Calculated properties

Calculations on electrons in the conduction band of akimotoite (magnesium metasilicate) with r²SCAN with spin–orbit coupling yield a Seebeck coefficient S at T = 300 K and doping concentration 1e+18 cm⁻³ of -378 uV/K, a Seebeck coefficient S at T = 300 K and doping concentration 1e+19 cm⁻³ of -189 uV/K and a Seebeck coefficient S at T = 300 K and doping concentration 1e+20 cm⁻³ of -57 uV/K.
With r²SCAN with spin–orbit coupling, we obtain for holes in Zr2Al4C5 in R-3m (remark: The undoped crystal's own electrons and holes change the coefficient by 10 μV/K or more up to 10²¹ per cm³ at 300 K, up to 10²¹ at 600 K and up to 10²¹ at 900 K, and the second set's often at heavier doping and lower temperature too. Those values, of which some even have their sign reversed, hang on the overlap, and on giving electrons and holes the same relaxation time. r2SCAN can close a real gap. HSE06 gives these bands no gap) a Seebeck coefficient S at T = 300 K and doping concentration 1e+18 cm⁻³ of -3 uV/K, a Seebeck coefficient S at T = 300 K and doping concentration 1e+19 cm⁻³ of -3 uV/K, a Seebeck coefficient S at T = 300 K and doping concentration 1e+20 cm⁻³ of -3 uV/K and a Seebeck coefficient S at T = 300 K and doping concentration 1e+21 cm⁻³ of -1 uV/K.
Calculations on electrons in the conduction band of Ge2TeS in P21/m, monoclinic with HSE06 with spin–orbit coupling yield a Seebeck coefficient S at T = 300 K and doping concentration 1e+18 cm⁻³ of -434 uV/K, a Seebeck coefficient S at T = 300 K and doping concentration 1e+19 cm⁻³ of -243 uV/K, a Seebeck coefficient S at T = 300 K and doping concentration 1e+20 cm⁻³ of -104 uV/K and a Seebeck coefficient S at T = 300 K and doping concentration 1e+21 cm⁻³ of -60 uV/K.
Calculations on electrons in RuSbAs in Pmn21 with HSE06 with spin–orbit coupling yield a Seebeck coefficient S at T = 300 K and doping concentration 1e+18 cm⁻³ of -478 uV/K, a Seebeck coefficient S at T = 300 K and doping concentration 1e+19 cm⁻³ of -288 uV/K, a Seebeck coefficient S at T = 300 K and doping concentration 1e+20 cm⁻³ of -132 uV/K and a Seebeck coefficient S at T = 300 K and doping concentration 1e+21 cm⁻³ of -36 uV/K.
With HSE06 with spin–orbit coupling, we obtain for hole-type charge carriers in Ag3P11 in Cm, monoclinic a Seebeck coefficient S at T = 300 K and doping concentration 1e+18 cm⁻³ of 380 uV/K, a Seebeck coefficient S at T = 300 K and doping concentration 1e+19 cm⁻³ of 192 uV/K, a Seebeck coefficient S at T = 300 K and doping concentration 1e+20 cm⁻³ of 59 uV/K and a Seebeck coefficient S at T = 300 K and doping concentration 1e+21 cm⁻³ of 25 uV/K.
Calculations on electrons in the conduction band of ZnH2Se2O8 in P21/c, monoclinic with HSE06 with spin–orbit coupling yield a Seebeck coefficient S at T = 300 K and doping concentration 1e+18 cm⁻³ of -410 uV/K, a Seebeck coefficient S at T = 300 K and doping concentration 1e+19 cm⁻³ of -219 uV/K and a Seebeck coefficient S at T = 300 K and doping concentration 1e+20 cm⁻³ of -71 uV/K.
With r²SCAN with spin–orbit coupling, we obtain for hole-type charge carriers in TlBe2F5 in C2/c, monoclinic a Seebeck coefficient S at T = 300 K and doping concentration 1e+18 cm⁻³ of 785 uV/K, a Seebeck coefficient S at T = 300 K and doping concentration 1e+19 cm⁻³ of 586 uV/K, a Seebeck coefficient S at T = 300 K and doping concentration 1e+20 cm⁻³ of 388 uV/K and a Seebeck coefficient S at T = 300 K and doping concentration 1e+21 cm⁻³ of 190 uV/K.
With HSE06 with spin–orbit coupling, we obtain for holes in SrAl2GeO6 in C2/c a Seebeck coefficient S at T = 300 K and doping concentration 1e+18 cm⁻³ of 589 uV/K, a Seebeck coefficient S at T = 300 K and doping concentration 1e+19 cm⁻³ of 392 uV/K, a Seebeck coefficient S at T = 300 K and doping concentration 1e+20 cm⁻³ of 202 uV/K and a Seebeck coefficient S at T = 300 K and doping concentration 1e+21 cm⁻³ of 67 uV/K.
With HSE06 with spin–orbit coupling, we obtain for electrons in chalcopyrite CuAlSe2 in I-42d a Seebeck coefficient S at T = 300 K and doping concentration 1e+18 cm⁻³ of -263 uV/K, a Seebeck coefficient S at T = 300 K and doping concentration 1e+19 cm⁻³ of -99 uV/K and a Seebeck coefficient S at T = 300 K and doping concentration 1e+20 cm⁻³ of -26 uV/K.
With r²SCAN with spin–orbit coupling, we obtain for hole-type charge carriers in Hg4SeS3 in Pmn21, orthorhombic (remark: The undoped crystal's own electrons and holes change the coefficient by 10 μV/K or more up to 10¹⁹ per cm³ at 300 K, up to 10²⁰ at 600 K and up to 10²⁰ at 900 K, and the second set's often at heavier doping and lower temperature too. Those values, of which some even have their sign reversed, hang on the overlap, and on giving electrons and holes the same relaxation time. r2SCAN can close a real gap) a Seebeck coefficient S at T = 300 K and doping concentration 1e+18 cm⁻³ of -48 uV/K, a Seebeck coefficient S at T = 300 K and doping concentration 1e+19 cm⁻³ of 74 uV/K, a Seebeck coefficient S at T = 300 K and doping concentration 1e+20 cm⁻³ of 152 uV/K and a Seebeck coefficient S at T = 300 K and doping concentration 1e+21 cm⁻³ of 53 uV/K.
Calculations on electrons in Li3YBi2 in P-3m1 with HSE06 with spin–orbit coupling yield a Seebeck coefficient S at T = 300 K and doping concentration 1e+18 cm⁻³ of -19 uV/K, a Seebeck coefficient S at T = 300 K and doping concentration 1e+19 cm⁻³ of -20 uV/K, a Seebeck coefficient S at T = 300 K and doping concentration 1e+20 cm⁻³ of -27 uV/K and a Seebeck coefficient S at T = 300 K and doping concentration 1e+21 cm⁻³ of -40 uV/K.
Calculations on electrons in the conduction band of HfZrS6 in Pm, monoclinic with r²SCAN with spin–orbit coupling yield a Seebeck coefficient S at T = 300 K and doping concentration 1e+18 cm⁻³ of -534 uV/K, a Seebeck coefficient S at T = 300 K and doping concentration 1e+19 cm⁻³ of -336 uV/K, a Seebeck coefficient S at T = 300 K and doping concentration 1e+20 cm⁻³ of -147 uV/K and a Seebeck coefficient S at T = 300 K and doping concentration 1e+21 cm⁻³ of -40 uV/K.
Calculations on hole-type charge carriers in CsAuCl4 (cesium tetrachloroaurate) in C2/c, monoclinic with HSE06 with spin–orbit coupling yield a Seebeck coefficient S at T = 300 K and doping concentration 1e+18 cm⁻³ of 715 uV/K, a Seebeck coefficient S at T = 300 K and doping concentration 1e+19 cm⁻³ of 516 uV/K, a Seebeck coefficient S at T = 300 K and doping concentration 1e+20 cm⁻³ of 320 uV/K and a Seebeck coefficient S at T = 300 K and doping concentration 1e+21 cm⁻³ of 133 uV/K.
With r²SCAN with spin–orbit coupling, we obtain for hole-type charge carriers in ZnAu2(CN)8·8H2O in P-1, triclinic (remark: The holes are so heavy that they may hop rather than move in bands, which the calculation assumes) a Seebeck coefficient S at T = 300 K and doping concentration 1e+18 cm⁻³ of 714 uV/K, a Seebeck coefficient S at T = 300 K and doping concentration 1e+19 cm⁻³ of 515 uV/K, a Seebeck coefficient S at T = 300 K and doping concentration 1e+20 cm⁻³ of 315 uV/K and a Seebeck coefficient S at T = 300 K and doping concentration 1e+21 cm⁻³ of 95 uV/K.
Calculations on electrons in the conduction band of BiGaRh2S6 in P21/m, monoclinic with r²SCAN with spin–orbit coupling (remark: The undoped crystal's own electrons and holes change the coefficient by 10 μV/K or more up to 10¹⁸ per cm³ at 600 K and up to 10¹⁹ at 900 K, and the second set's often at heavier doping and lower temperature too. Those values hang on the gap, and on giving electrons and holes the same relaxation time. r2SCAN usually makes a gap too narrow. HSE06 gives these bands a gap of 1.55 eV) yield a Seebeck coefficient S at T = 300 K and doping concentration 1e+18 cm⁻³ of -604 uV/K, a Seebeck coefficient S at T = 300 K and doping concentration 1e+19 cm⁻³ of -405 uV/K, a Seebeck coefficient S at T = 300 K and doping concentration 1e+20 cm⁻³ of -209 uV/K and a Seebeck coefficient S at T = 300 K and doping concentration 1e+21 cm⁻³ of -50 uV/K.
With r²SCAN with spin–orbit coupling, we obtain for electrons in the conduction band of Ba2Ag2AsP in P-6m2, hexagonal (remark: The undoped crystal's own electrons and holes change the coefficient by 10 μV/K or more up to 10¹⁹ per cm³ at 600 K and up to 10¹⁹ at 900 K, and the second set's often at heavier doping and lower temperature too. Those values, of which some even have their sign reversed, hang on the gap, and on giving electrons and holes the same relaxation time. r2SCAN usually makes a gap too narrow. HSE06 gives these bands a gap of 0.74 eV) a Seebeck coefficient S at T = 300 K and doping concentration 1e+18 cm⁻³ of -560 uV/K, a Seebeck coefficient S at T = 300 K and doping concentration 1e+19 cm⁻³ of -365 uV/K, a Seebeck coefficient S at T = 300 K and doping concentration 1e+20 cm⁻³ of -190 uV/K and a Seebeck coefficient S at T = 300 K and doping concentration 1e+21 cm⁻³ of -67 uV/K.
Calculations on electrons in the conduction band of Sr5(AsO4)3F in P63/m, hexagonal with r²SCAN with spin–orbit coupling yield a Seebeck coefficient S at T = 300 K and doping concentration 1e+18 cm⁻³ of -395 uV/K, a Seebeck coefficient S at T = 300 K and doping concentration 1e+19 cm⁻³ of -205 uV/K and a Seebeck coefficient S at T = 300 K and doping concentration 1e+20 cm⁻³ of -63 uV/K.
Calculations on electrons in the conduction band of gamma-gallium selenide with HSE06 with spin–orbit coupling yield a Seebeck coefficient S at T = 300 K and doping concentration 1e+18 cm⁻³ of -458 uV/K, a Seebeck coefficient S at T = 300 K and doping concentration 1e+19 cm⁻³ of -295 uV/K, a Seebeck coefficient S at T = 300 K and doping concentration 1e+20 cm⁻³ of -160 uV/K and a Seebeck coefficient S at T = 300 K and doping concentration 1e+21 cm⁻³ of -45 uV/K.
Calculations on hole-type charge carriers in CuSnSeF in P4/nmm, tetragonal with r²SCAN with spin–orbit coupling (remark: The undoped crystal's own electrons and holes change the coefficient by 10 μV/K or more up to 10¹⁸ per cm³ at 600 K and up to 10¹⁹ at 900 K, and the second set's often at heavier doping and lower temperature too. Those values, of which some even have their sign reversed, hang on the gap, and on giving electrons and holes the same relaxation time. r2SCAN usually makes a gap too narrow. HSE06 gives these bands a gap of 1.23 eV) yield a Seebeck coefficient S at T = 300 K and doping concentration 1e+18 cm⁻³ of 643 uV/K, a Seebeck coefficient S at T = 300 K and doping concentration 1e+19 cm⁻³ of 445 uV/K, a Seebeck coefficient S at T = 300 K and doping concentration 1e+20 cm⁻³ of 251 uV/K and a Seebeck coefficient S at T = 300 K and doping concentration 1e+21 cm⁻³ of 80 uV/K.
With r²SCAN with spin–orbit coupling, we obtain for electrons in the conduction band of Ba2CaPd3O6 in Fmmm, orthorhombic a Seebeck coefficient S at T = 300 K and doping concentration 1e+18 cm⁻³ of -741 uV/K, a Seebeck coefficient S at T = 300 K and doping concentration 1e+19 cm⁻³ of -542 uV/K, a Seebeck coefficient S at T = 300 K and doping concentration 1e+20 cm⁻³ of -344 uV/K and a Seebeck coefficient S at T = 300 K and doping concentration 1e+21 cm⁻³ of -149 uV/K.
With r²SCAN with spin–orbit coupling, we obtain for hole-type charge carriers in MgS (magnesium sulfide) in R3m, rhombohedral a Seebeck coefficient S at T = 300 K and doping concentration 1e+18 cm⁻³ of 626 uV/K, a Seebeck coefficient S at T = 300 K and doping concentration 1e+19 cm⁻³ of 429 uV/K, a Seebeck coefficient S at T = 300 K and doping concentration 1e+20 cm⁻³ of 246 uV/K and a Seebeck coefficient S at T = 300 K and doping concentration 1e+21 cm⁻³ of 112 uV/K.
Calculations on electrons in K4BeAs2 in R-3m with r²SCAN with spin–orbit coupling yield a Seebeck coefficient S at T = 300 K and doping concentration 1e+18 cm⁻³ of -336 uV/K, a Seebeck coefficient S at T = 300 K and doping concentration 1e+19 cm⁻³ of -154 uV/K and a Seebeck coefficient S at T = 300 K and doping concentration 1e+20 cm⁻³ of -43 uV/K.
Calculations on electrons in the conduction band of Sr2ScAlS5 in Cmc21, orthorhombic with r²SCAN with spin–orbit coupling yield a Seebeck coefficient S at T = 300 K and doping concentration 1e+18 cm⁻³ of -471 uV/K, a Seebeck coefficient S at T = 300 K and doping concentration 1e+19 cm⁻³ of -278 uV/K and a Seebeck coefficient S at T = 300 K and doping concentration 1e+20 cm⁻³ of -116 uV/K.
Calculations on electrons in the conduction band of Nowotny–Juza lithium zinc nitride with HSE06 with spin–orbit coupling yield a Seebeck coefficient S at T = 300 K and doping concentration 1e+18 cm⁻³ of -281 uV/K, a Seebeck coefficient S at T = 300 K and doping concentration 1e+19 cm⁻³ of -112 uV/K and a Seebeck coefficient S at T = 300 K and doping concentration 1e+20 cm⁻³ of -30 uV/K.
Calculations on electrons in the conduction band of BaAgBiTe3 in P21/m, monoclinic with HSE06 with spin–orbit coupling yield a Seebeck coefficient S at T = 300 K and doping concentration 1e+18 cm⁻³ of -426 uV/K, a Seebeck coefficient S at T = 300 K and doping concentration 1e+19 cm⁻³ of -232 uV/K and a Seebeck coefficient S at T = 300 K and doping concentration 1e+20 cm⁻³ of -62 uV/K.
Calculations on hole-type charge carriers in Sr3InP3 in Pnma, orthorhombic with HSE06 with spin–orbit coupling yield a Seebeck coefficient S at T = 300 K and doping concentration 1e+18 cm⁻³ of 454 uV/K, a Seebeck coefficient S at T = 300 K and doping concentration 1e+19 cm⁻³ of 264 uV/K, a Seebeck coefficient S at T = 300 K and doping concentration 1e+20 cm⁻³ of 115 uV/K and a Seebeck coefficient S at T = 300 K and doping concentration 1e+21 cm⁻³ of 37 uV/K.
With HSE06 with spin–orbit coupling, we obtain for hole-type charge carriers in CaAl2Si2-type BaCd2As2 in P-3m1, trigonal a Seebeck coefficient S at T = 300 K and doping concentration 1e+18 cm⁻³ of 368 uV/K, a Seebeck coefficient S at T = 300 K and doping concentration 1e+19 cm⁻³ of 205 uV/K, a Seebeck coefficient S at T = 300 K and doping concentration 1e+20 cm⁻³ of 88 uV/K and a Seebeck coefficient S at T = 300 K and doping concentration 1e+21 cm⁻³ of 36 uV/K.
With r²SCAN with spin–orbit coupling, we obtain for electrons in the conduction band of Y3In3TiS8 in R-3m, rhombohedral (remark: The undoped crystal's own electrons and holes change the coefficient by 10 μV/K or more up to 10²⁰ per cm³ at 300 K, up to 10²⁰ at 600 K and up to 10²¹ at 900 K, and the second set's often at heavier doping and lower temperature too. Those values, of which some even have their sign reversed, hang on the gap, and on giving electrons and holes the same relaxation time. r2SCAN usually makes a gap too narrow. HSE06 gives these bands a gap of 0.30 eV) a Seebeck coefficient S at T = 300 K and doping concentration 1e+18 cm⁻³ of 58 uV/K, a Seebeck coefficient S at T = 300 K and doping concentration 1e+19 cm⁻³ of 0 uV/K, a Seebeck coefficient S at T = 300 K and doping concentration 1e+20 cm⁻³ of -117 uV/K and a Seebeck coefficient S at T = 300 K and doping concentration 1e+21 cm⁻³ of -66 uV/K.
With HSE06 with spin–orbit coupling, we obtain for holes in La2ZnTi2O8 in P-4m2 a Seebeck coefficient S at T = 300 K and doping concentration 1e+18 cm⁻³ of 678 uV/K, a Seebeck coefficient S at T = 300 K and doping concentration 1e+19 cm⁻³ of 480 uV/K, a Seebeck coefficient S at T = 300 K and doping concentration 1e+20 cm⁻³ of 284 uV/K and a Seebeck coefficient S at T = 300 K and doping concentration 1e+21 cm⁻³ of 123 uV/K.
Calculations on holes in Sr2Ca2P2O in I4/mmm with r²SCAN with spin–orbit coupling yield a Seebeck coefficient S at T = 300 K and doping concentration 1e+18 cm⁻³ of 566 uV/K, a Seebeck coefficient S at T = 300 K and doping concentration 1e+19 cm⁻³ of 370 uV/K, a Seebeck coefficient S at T = 300 K and doping concentration 1e+20 cm⁻³ of 193 uV/K and a Seebeck coefficient S at T = 300 K and doping concentration 1e+21 cm⁻³ of 54 uV/K.
Calculations on electrons in the conduction band of Cu3NbSeS3 in R3m, rhombohedral with r²SCAN with spin–orbit coupling yield a Seebeck coefficient S at T = 300 K and doping concentration 1e+18 cm⁻³ of -619 uV/K, a Seebeck coefficient S at T = 300 K and doping concentration 1e+19 cm⁻³ of -421 uV/K, a Seebeck coefficient S at T = 300 K and doping concentration 1e+20 cm⁻³ of -229 uV/K and a Seebeck coefficient S at T = 300 K and doping concentration 1e+21 cm⁻³ of -78 uV/K.
Calculations on electrons in the conduction band of La3AlS6 in Cmc21, orthorhombic with HSE06 with spin–orbit coupling yield a Seebeck coefficient S at T = 300 K and doping concentration 1e+18 cm⁻³ of -522 uV/K, a Seebeck coefficient S at T = 300 K and doping concentration 1e+19 cm⁻³ of -326 uV/K, a Seebeck coefficient S at T = 300 K and doping concentration 1e+20 cm⁻³ of -143 uV/K and a Seebeck coefficient S at T = 300 K and doping concentration 1e+21 cm⁻³ of -39 uV/K.